Q: What does r2SCAN give for α-BeH2 (Ibam)?
A: The mass per unit volume is 0.78 g/cm³ and the E$_{coh}$ per atom is 2.91 eV/atom.
Measurements on BeH2 (amorphous) find a density of 0.65 g/cm³ (298 K).

Task: estimate the r²SCAN+rVV10 result for rhombohedral ZnRh$_2$SnO$_6$ (R3).
Answer: mass per unit volume 7.41 g/cm³, decomposition energy (negative if stable) 85 meV atom⁻¹ and E$_{coh}$ per atom 4.71 eV/atom